Within vdW-DF-cx, Al$_{4}$Si (I4/mmm, No. 139) is found to have an average volume per atom of 16 Å^3/atom.
HgGaSe (P$\bar{6}$m2, No. 187) was studied in DFT-r2SCAN, where its average volume per atom equals 28 Å^3/atom.
Na$_{2}$MgP$_{2}$O$_{7}$ (R32, No. 155) was studied in DFT-r2SCAN, where its average volume per atom equals 13 Å^3/atom.
Within DFT-r2SCAN, V$_{4}$Cr$_{3}$Co (Pmmm, No. 47) is found to have an optical absorption per unit volume of a small spherical particle in water between 400 and 700 nm of 7.9 μm²/μm³ and an optical absorption per unit volume of a small spherical particle in water between 700 and 1350 nm of 4.2 μm²/μm³.
Se$_\text{S}$ in ordered SrSe$_{0.75}$S$_{0.25}$ (R$\bar{3}$m, No. 166) (at the defect's most favorable μ limit) was studied in r2SCAN+rVV10 with HSE06 band edges, where its formation energy in the 0 charge state with the Fermi level at the valence band maximum equals -0.03 eV.
Cu$_{2}$HgSiTe$_{2}$S$_{2}$ (C2, No. 5) was studied in DFT-r2SCAN, where its formation energy equals -0.3 eV atom⁻¹.
Within DFT-r2SCAN, Zr$_{6}$CoZn (I4/mmm, No. 139) is found to have a log-log slope of magnetic moment versus volume of 0.89 and a modulus of hydrostatic compression of 103 GPa.
AlB$_{4}$N$_{2}$P$_{3}$ (R3m, No. 160) was studied in rev-vdW-DF2, where its average volume per atom equals 11 Å^3/atom.